Computed values

Formula	Symmetry	Functional	Lattice vibrational entropy at 50 K [J/(mol K)]	Lattice vibrational entropy at 100 K [J/(mol K)]	Lattice vibrational entropy at 200 K [J/(mol K)]	Lattice vibrational entropy at 298 K [J/(mol K)]	Lattice vibrational entropy at 600 K [J/(mol K)]	Lattice vibrational entropy at 1000 K [J/(mol K)]
Sr₂PdF₆	Cmce	DFT-r2SCAN	20.7	72.9	171.9	246.6	392.4	504.9
Sc₅Pd₄Si₆	Immm	DFT-r2SCAN	22	104	272	398	644	831
HfNiSi	Pnma	DFT-r2SCAN	5.4	23.1	56.7	82.2	131.1	168.6
ordered Mg₀.₄Zn₀.₆Se₀.₂S₀.₈	I4̄m2	DFT-r2SCAN	6.4	18.8	41.8	58.8	91.8	116.8